At the r²SCAN level, Mg2Pd3In5 [Cmc2_1] shows an electrons per atom (filled shells, Pd 4d) of 9.4, a band centre from the Fermi level (filled shells, Pd 4d) of -3.42 eV, an electrons per atom (filled shells, In 5s) of 1.2, a band centre from the Fermi level (filled shells, In 5s) of -5.78 eV, an electrons per atom (filled shells, In 5p) of 2.2 and a band centre from the Fermi level (filled shells, In 5p) of -3.25 eV.
According to r²SCAN, Sc2PdIn [P4/mmm] has an electrons per atom (filled shells, In 5p) of 2.7 and a band centre from the Fermi level (filled shells, In 5p) of -2.48 eV.